Computed values

a dielectric-dependent hybrid + SOC predicts that the β-Al₀.₇₅Ga₁.₂₅O₃–β-Ga₂O₃ heterointerface on a (010) β-Al₀.₇₅In₀.₂₅GaO₃ substrate (remark: this method failed a lab check: barrier for holes) has a barrier height for holes going from β-Al₀.₇₅Ga₁.₂₅O₃ to β-Ga₂O₃ of 0.017 eV.
PBEsol predicts that the (100) face of Sc₂Pt₂Ga in Immm (8.5 Å thick film) has a work function of 4.25 eV.
r²SCAN+rVV10 gives Tm(OH)₂Cl in Pnma (temperature: 300 K) a size of cubic forces relative to harmonic forces in per cent for classical thermal motion of 17.
r2SCAN predicts that Th3Sb2N2 in C2/m has an average net Bader charge per Th atom of 2.15 e, an average net Bader charge per Sb atom of -1.46 e and an average net Bader charge per N atom of -1.76 e.
r²SCAN+U predicts that K₃MnRe₂O₉ in P3̄m1 has a real part of the relative permittivity at 633 nm of 4.6 and a dielectric loss factor ε″ at 633 nm wavelength of 0.55.
HSE06 gives a pair made of gallium-site aluminum and a gallium self-interstitial in beta-gallium oxide in C2/m (remark: shallow levels aren't counted) a most positive stable charge state of 3 e and a minimum stable charge of 1 e.
HSE06 gives Ac₂FeN₃ in Immm a calculated bandgap of 0.66 eV.
r²SCAN+rVV10 gives C₁₅H₁₃BrN₂O in P2₁ a principal EFG component V_zz at the O site of -13.7 ×10²¹ V/m², an oxygen electric field gradient (EFG) asymmetry parameter of 0.41, a magnitude of C_Q(O) of 8.48 MHz, a highest O NQR frequency of 2.47 MHz, a principal EFG component V_zz at the Br site of 72.4 ×10²¹ V/m² and a bromine electric field gradient (EFG) asymmetry parameter of 0.11.